Computed values

| Formula | Space group | System | Method | Remark | Result |
|---|---|---|---|---|---|
| Sr2Cu2O5 | Pbam, No. 55 | dilute Si impurity | DFT-r2SCAN | it replaces Cu; with a chemical potential of -0.94 eV for the replaced atom | ΔH_sol (elemental solute reference) -8.16 eV |
| NaMnAsO4 | Pnma | - | r2SCAN+U | - | critical temperature for antiferromagnetic order 30 K; magnetic transition temperature (MFA) 45 K; Curie–Weiss temperature -57 K; bandwidth of spin-wave excitations 5.1 meV; largest spin-wave velocity 2.0 km s⁻¹; lowest spin-wave speed c_min 1.6 km s⁻¹ |
| Ga(NH3)F3 | Aem2, No. 39 | - | r2SCAN+rVV10 | - | E_hull 0.0 meV atom⁻¹; atomisation energy per atom 3.93 eV/atom; D_calc 3.40 g/cm^3 |
| BF2 | P21/c | at 2 GPa | HSE06+BSE | - | Eb^exc of the direct-exciton ground state 3.196 eV; energy of the first bright exciton 3.693 eV; 589 nm refractive index with excitonic contributions included 1.522 |
| Ba4BiOTe | Cmcm, No. 63 | - | r2SCAN+rVV10 | - | ε″ (interband, 0.5 eV) 7.9; ε″ (interband, 0.75 eV) 8.5; ε″ (interband, 1 eV) 4.2; ε″ (interband, 1.25 eV) 1.4; ε″ (interband, 1.5 eV) 0.92; ε″ (interband, 2 eV) 2.9 |
| rhombohedral Ca3SiO5 | R3m, No. 160 | - | DFT-r2SCAN | signs depend on the cell's orientation | electronic EO coefficient r33^el 0.50 pm/V; electronic EO coefficient r13^el -0.34 pm/V; electronic EO coefficient r51^el -0.34 pm/V; electronic EO coefficient r22^el -0.18 pm/V |
| Hf4CdC3 | P63/mmc, No. 194 | - | DFT-r2SCAN | - | shear modulus 111 GPa; modulus of elasticity in tension 271 GPa |
| As2O5 | P63/mmc, No. 194 | - | revM06 | - | calculated smallest valence-to-conduction band gap at the same k-point 5.255 eV |
| Zr2FeGe2 | P4/mbm, No. 127 | - | DFT-r2SCAN | - | bare conduction-electron plasma energy Ep 2.55 eV; smallest principal Drude plasma energy ħω_p 2.18 eV; lowest bulk plasmon energy 17.99 eV; solar absorptance of an opaque sample 49 %; daylight transmission at 10 nm thickness 29 %; spectral width of the indefinite-permittivity range 0.00 eV |
| InGa3Al2P4As2 | Cm | - | DFT-r2SCAN | - | avg. distance from Ga to its 4 NNs 2.413 Å; avg. distance from In to its 4 NNs 2.538 Å |
| Ti3CrIr2 | Cmmm | - | DFT-r2SCAN | - | volume-normalised absorption cross-section of a small spherical particle in water over 400–700 nm 9.6 μm²/μm³; volume-normalised absorption cross-section of a small spherical particle in water over 700–1350 nm 2.5 μm²/μm³ |
| LuAlHF5 | I4mm, No. 107 | - | r2SCAN+D4 | doubtful: it includes the strain energy of another functional's geometry | mixing enthalpy with respect to Fm-3m LuAlF6 and Fm-3m LuAlH6 4.611 meV atom⁻¹ |
| CaGe2O5 | Pbam, No. 55 | oxygen self-interstitial | r2SCAN with HSE06 band edges | further charges may be stable | number of unpaired electrons per defect of charge +1 1; number of unpaired electrons per defect of charge 0 0.00; number of unpaired electrons per defect of charge -1 1; number of unpaired electrons per defect of charge -2 0.00 |
| Ba5Ag2F12 | C2/m, No. 12 | - | DFT-r2SCAN | - | Ag 4d orbital occupancy per atom 9.9; occupied Ag 4d band centre relative to the VBM -0.92 eV; Ba 5p orbital occupancy per atom 5.9; occupied Ba 5p band centre relative to the VBM -10.68 eV; F 2p orbital occupancy per atom 5.8; occupied F 2p band centre relative to the VBM -3.17 eV |
| NbRu4Al3 | Pmmm, No. 47 | - | DFT-r2SCAN | - | V/N 14 Å^3/atom |
| Rb3CrO3F3 | R3 | - | DFT-HSE06 | - | lowest Γ-point phonon frequency excluding acoustic modes (imaginary reported as negative) 61.20 1/cm |
| ZnBe3O4 | I-42m | electrons | r2SCAN + SOC | - | maximum S²σ/τ at 300 K 2.8 ×10¹⁰ W/(m K² s); maximum S²σ/τ at 600 K 7.7 ×10¹⁰ W/(m K² s); maximum S²σ/τ at 900 K 14 ×10¹⁰ W/(m K² s) |
| La4As2O4S5 | P1 | - | DFT-r2SCAN | - | E_hull 47 meV atom⁻¹; atomisation energy per atom 5.52 eV/atom; D_calc 4.89 g/cm^3 |
| EuPt4Ge12 | Im-3 | - | DFT-r2SCAN | - | density of states at the Fermi level with spin-orbit coupling 0.53 per eV per atom |
| MgMnV(PO4)2F2 | P-1, No. 2 | - | r2SCAN+U | - | E_hull 50 meV atom⁻¹; D_calc 3.34 g/cm^3 |
| AgAlS2 | P42/m, No. 84 | - | MACE-MPA-0 (machine-learned potential) | - | lowest Γ-point phonon frequency excluding acoustic modes (imaginary reported as negative) 47.07 1/cm |
| Ta4Nb4Ru | I4/mmm, No. 139 | - | DFT-r2SCAN | - | lightness (L*) 82; CIE a* -3; b* (CIELAB color) 3; chroma (C*ab) 4 |
| AgGaSnSiP4 | I-4, No. 82 | - | DFT-r2SCAN | - | V/N 21 Å^3/atom |
| Ba2ScSb2 | Ibam, No. 72 | - | r2SCAN+rVV10 | - | EFG Vzz (Ba) 3.01 ×10²¹ V/m²; barium electric field gradient (EFG) asymmetry parameter 0.87; magnitude of the Ba quadrupole coupling constant 17.2 MHz; position of the highest-frequency peak in the barium NQR spectrum 9.61 MHz; EFG Vzz (Sc) -2.90 ×10²¹ V/m²; scandium electric field gradient (EFG) asymmetry parameter 0.29 |